According to BEEF-vdW, Cs₂SrCaH₆ (cesium strontium calcium hydride) (space group #225) has a unit cell volume (40 atoms) of 886.0 Å³.
At the DFT (PBEsol) level, SrAg₄Sn intermetallic (space group #216) shows a unit cell volume of 496.4 Å³ and a number of atoms in the cell of 24.